Computed values

SbI2Cl (space group Pnma), light: 405, lifetime: 1, gap: HSE06, bands: semilocal | AMSET (on r2SCAN's bands) | μ<sub>e</sub> in the photovoltaic cell: 8.1 cm²/Vs | μ<sub>h</sub> in the photovoltaic cell: 3.2 cm²/Vs